Calculated properties

formula  symmetry  system  experimental value  functional  remark  result
Al4SiC4  #186  +2.25% uniaxial strain along [11-20], other dimensions held  -  r²SCAN+D3(BJ)-ATM  -  lowest zone-center optical phonon frequency (negative if imaginary) 84.76 1/cm; orientationally averaged electronic relative permittivity εr,∞ 7.191; isotropically averaged refractive index n(λ → ∞) 2.682
NiAs-type BaO  #194  +2.4% uniaxial strain along [1-100], other dimensions held  -  HSE06  -  lowest zone-center optical phonon frequency (negative if imaginary) 73.05 1/cm
NbAg4  #87  -  -  BEEF-vdW  -  lowest zone-center optical phonon frequency (negative if imaginary) 104.3 1/cm
HfSiO4  #88  on the lattice of TiSiO4  unstrained HfSiO4 (phase not stated): electronic permittivity 3.8  PBEsol  -  lowest zone-center optical phonon frequency (negative if imaginary) 163.3 1/cm; orientationally averaged electronic relative permittivity εr,∞ 4.326; isotropically averaged refractive index n(λ → ∞) 2.080; ne − no 0.002
In4GaAs3Sb2  R3m  at 6 GPa  -  PBEsol  -  lowest zone-center optical phonon frequency (negative if imaginary) 16.95 1/cm
In4P2AsSb  #156  at 2 GPa  -  GFN1-xTB (tight binding)  -  lowest zone-center optical phonon frequency (negative if imaginary) -25.19 1/cm
Ag2GeTe2S  Cmc21  -  -  PET-OMat-S+D3(BJ) (machine-learned potential)  -  lowest zone-center optical phonon frequency (negative if imaginary) 26.80 1/cm
BaCrF6  #166  at 4 GPa  -  r2SCAN  doubtful: the run may have ended in a false, metastable or unconverged electronic or spin state  lowest zone-center optical phonon frequency (negative if imaginary) -656.0 1/cm
spinel CdGa2O4  Fd-3m  -  -  r²SCAN+D3(BJ)  -  lowest zone-center optical phonon frequency (negative if imaginary) 133.8 1/cm; orientationally averaged electronic relative permittivity εr,∞ 4.087; isotropically averaged refractive index n(λ → ∞) 2.022; ne − no 0.000
Sc3AlN4  #221  at 4 GPa  -  r2SCAN  -  lowest zone-center optical phonon frequency (negative if imaginary) -95.74 1/cm
tetragonal Cu2HgI4  -  +3% uniaxial strain along [001], other dimensions held  -  LDA  -  lowest zone-center optical phonon frequency (negative if imaginary) 39.86 1/cm
SnSH2  #8  -  -  rev-vdW-DF2  -  lowest zone-center optical phonon frequency (negative if imaginary) 40.19 1/cm
Co2InBi2  #11  -  -  PET-OMat-S (machine-learned potential)  -  lowest zone-center optical phonon frequency (negative if imaginary) 46.54 1/cm
Li2BaGeSe2S2  #42  -  -  PBEsol  -  lowest zone-center optical phonon frequency (negative if imaginary) 69.01 1/cm; orientationally averaged electronic relative permittivity εr,∞ 5.590; isotropically averaged refractive index n(λ → ∞) 2.364
Ir3Co  #221  -  -  LDA  -  lowest zone-center optical phonon frequency (negative if imaginary) 116.3 1/cm
VNi3  #194  -  -  MEAM (force field)  -  lowest zone-center optical phonon frequency (negative if imaginary) -233.1 1/cm